{"compound": "V4Ta2O9", "space_group": "P-3c1, trigonal", "method": "r2SCANh", "unit-cell volume [Å³]": 331.5, "number of atoms in the cell": 30}
{"compound": "W2AlNiO8", "space_group": "P1, triclinic", "method": "r2SCAN+U", "unit-cell volume [Å³]": 247.9, "number of atoms in the cell": 24}